bismuth aluminum telluride (BiAlTe2) [No. 164] was studied in r2SCAN+rVV10, where its total spin moment equals 0.00 μB/formula unit.

Within r2SCAN, strontium cadmium oxide (Sr3CdO4) [No. 217] is found to have a total magnetic moment of 0.00 μB per formula unit.